At the PBE level, Ru2IrNi in P3m1 shows a unit cell volume (Z = 1) of 53.48 Å³. At the r2SCAN level, tetragonal CdSnWO6 in P4_2nm shows a unit cell volume (Z = 2) of 223.0 Å³. At the PBEsol level, MgZr3N4 in I4/mmm shows a unit cell volume (Z = 2) of 183.4 Å³. According to PBE, orthorhombic Li2SrTaNbSe7 in Cmmm has a unit cell volume of 1137 Å³ and a number of atoms in the cell of 48.